Calculated properties

When intermetallic Li4MgPd4Cu (space group Cmmm) is calculated with GGA-PBEsol, the total spin moment per formula unit is 0.00 μB.